Calculated properties

- NaLiAc$_{2}$Te$_{4}$ in P2/m: r2SCAN+rVV10 electron DOS mass m$_{de}$ 0.81 mₑ, electron effective density of states (Nc) at 300 K 1.8e+19 per cm³, energy distance from the lowest conduction band to the next 0.02 eV, m$_{h}$* 0.78 mₑ, DOS effective mass m*$_{DOS}$ (holes) 1.4 mₑ, N$_{v}$ at 300 K 4.3e+19 per cm³
- Na$_{2}$Mn$_{3}$I$_{2}$Cl$_{6}$ in R$\bar{3}$m: r2SCAN+U+rVV10 electron DOS mass m$_{de}$ 7.1 mₑ, electron effective density of states (Nc) at 300 K 4.7e+20 per cm³, E(next same-spin CB) − E(lowest CB) 0.00 eV, m$_{h}$* 2.1 mₑ, DOS effective mass m*$_{DOS}$ (holes) 3.9 mₑ, N$_{v}$ at 300 K 2e+20 per cm³
- Na2PaSe3 in C2/m: r2SCAN+rVV10 electron DOS mass m$_{de}$ 13 mₑ, electron effective density of states (Nc) at 300 K 1.2e+21 per cm³, E(next same-spin CB) − E(lowest CB) 0.00 eV, DOS effective mass m*$_{DOS}$ (holes) 31 mₑ, N$_{v}$ at 300 K 4.3e+21 per cm³, splitting between the top valence band and the next same-spin band 1.86 eV
- SrPaNb$_{2}$O$_{8}$ in I$\bar{4}$: DFT (r2SCAN) electron DOS mass m$_{de}$ 13 mₑ, electron effective density of states (Nc) at 300 K 1.2e+21 per cm³, E(next same-spin CB) − E(lowest CB) 0.01 eV, DOS effective mass m*$_{DOS}$ (holes) 21 mₑ, N$_{v}$ at 300 K 2.4e+21 per cm³
- ordered Hg$_{0.5}$Cd$_{0.5}$Se in Cm: r2SCAN+rVV10 electron DOS mass m$_{de}$ 0.029 mₑ, electron effective density of states (Nc) at 300 K 1.2e+17 per cm³, energy distance from the lowest conduction band to the next 1.72 eV, m$_{h}$* 0.71 mₑ, DOS effective mass m*$_{DOS}$ (holes) 1.5 mₑ, N$_{v}$ at 300 K 4.5e+19 per cm³
- Cs$_{2}$GeF$_{6}$ in Fm$\bar{3}$m: DFT (r2SCAN) electron DOS mass m$_{de}$ 0.60 mₑ, electron effective density of states (Nc) at 300 K 1.2e+19 per cm³, energy distance from the lowest conduction band to the next 2.19 eV, energy separation ΔE to the next valence band 0.00 eV
- C$_{12}$H$_{7}$CuF$_{5}$N in P$\bar{1}$: r2SCAN+rVV10 electron DOS mass m$_{de}$ 2.7 mₑ, electron effective density of states (Nc) at 300 K 1.1e+20 per cm³, energy distance from the lowest conduction band to the next 0.17 eV, m$_{h}$* 2.5 mₑ, DOS effective mass m*$_{DOS}$ (holes) 5.9 mₑ, N$_{v}$ at 300 K 3.6e+20 per cm³
- BiSiF$_{7}$ in P2$_{1}$: DFT (r2SCAN) electron DOS mass m$_{de}$ 2.1 mₑ, electron effective density of states (Nc) at 300 K 7.5e+19 per cm³, energy distance from the lowest conduction band to the next 0.00 eV, m$_{h}$* 2.5 mₑ, DOS effective mass m*$_{DOS}$ (holes) 4.1 mₑ, N$_{v}$ at 300 K 2.1e+20 per cm³
- KCoIrCl6 in C2: r2SCAN+U+rVV10 electron DOS mass m$_{de}$ 23 mₑ, electron effective density of states (Nc) at 300 K 2.7e+21 per cm³, E(next same-spin CB) − E(lowest CB) 0.25 eV, exchange splitting between the conduction band minima of the two spin channels 0.27 eV, m$_{h}$* 5.5 mₑ, DOS effective mass m*$_{DOS}$ (holes) 5.0 mₑ
- KNa2Ag2Br5 in C2/m: r2SCAN+rVV10 electron DOS mass m$_{de}$ 0.31 mₑ, electron effective density of states (Nc) at 300 K 4.4e+18 per cm³, energy distance from the lowest conduction band to the next 1.81 eV, m$_{h}$* 1.8 mₑ, DOS effective mass m*$_{DOS}$ (holes) 5.5 mₑ, N$_{v}$ at 300 K 3.2e+20 per cm³
- MgZnS2 in R3m: DFT (r2SCAN) electron DOS mass m$_{de}$ 0.23 mₑ, electron effective density of states (Nc) at 300 K 2.8e+18 per cm³, energy distance from the lowest conduction band to the next 1.95 eV, m$_{h}$* 1.0 mₑ, DOS effective mass m*$_{DOS}$ (holes) 2.5 mₑ, N$_{v}$ at 300 K 9.9e+19 per cm³
- TlPuSiS$_{4}$ in P$\bar{1}$: r2SCAN+rVV10 electron DOS mass m$_{de}$ 8.1 mₑ, electron effective density of states (Nc) at 300 K 5.8e+20 per cm³, E(next same-spin CB) − E(lowest CB) 0.03 eV, exchange splitting between the conduction band minima of the two spin channels 1.07 eV, m$_{h}$* 24 mₑ, DOS effective mass m*$_{DOS}$ (holes) 11 mₑ
- CaBi$_{2}$B$_{4}$O$_{10}$ in P$\bar{1}$: DFT (r2SCAN) electron DOS mass m$_{de}$ 4.8 mₑ, electron effective density of states (Nc) at 300 K 2.7e+20 per cm³, energy distance from the lowest conduction band to the next 0.24 eV, m$_{h}$* 3.7 mₑ, DOS effective mass m*$_{DOS}$ (holes) 7.0 mₑ, N$_{v}$ at 300 K 4.7e+20 per cm³
- CaAgRhF$_{6}$ in P4$_{2}$nm: DFT (r2SCAN) electron DOS mass m$_{de}$ 8.0 mₑ, electron effective density of states (Nc) at 300 K 5.7e+20 per cm³, energy distance from the lowest conduction band to the next 0.00 eV, m$_{h}$* 7.9 mₑ, DOS effective mass m*$_{DOS}$ (holes) 7.4 mₑ, N$_{v}$ at 300 K 5.1e+20 per cm³
- Tl$_{4}$GeSiS$_{6}$ in P1: r2SCAN+rVV10 electron DOS mass m$_{de}$ 0.90 mₑ, electron effective density of states (Nc) at 300 K 2.1e+19 per cm³, energy distance from the lowest conduction band to the next 0.85 eV, m$_{h}$* 0.97 mₑ, DOS effective mass m*$_{DOS}$ (holes) 1.9 mₑ, N$_{v}$ at 300 K 6.4e+19 per cm³
- C$_{14}$H$_{10}$BrF$_{3}$O$_{4}$ in P$\bar{1}$: r2SCAN+rVV10 electron DOS mass m$_{de}$ 11 mₑ, electron effective density of states (Nc) at 300 K 8.9e+20 per cm³, energy distance from the lowest conduction band to the next 0.13 eV, m$_{h}$* 16 mₑ, DOS effective mass m*$_{DOS}$ (holes) 8.8 mₑ, N$_{v}$ at 300 K 6.6e+20 per cm³